Calculated properties

Compound; Space group; Case; Method; Remark; Result
Sr2SmSbO6; No. 14; -; r2SCAN; without LO-TO splitting; ω_max(Γ) 729 cm-1
perovskite lanthanum rhodate; -; F(O) center, defect on 8d at 0.2, 0.55, 0.7, under the growth conditions where it forms most easily; r²SCAN with HSE06 band edges; further charges may be stable; formation energy with the Fermi level at midgap 1.22 eV
Sr2PbZrO6; No. 14; 600 K; r2SCAN; -; "κL along a 2.2 W/m·K; lattice thermal conductivity along [010] 2.1 W/m·K; κ_lat (c axis) 2.2 W/m·K"
La4CBiTe; Cmcm; -; r²SCAN+rVV10; -; D(EF) 0.59 per eV per atom